First-principles data

Task: estimate the DFT (LDA) result for MoGaOBr₄ (No. 5).
Answer: total magnetic moment per atom 0.14 μB/atom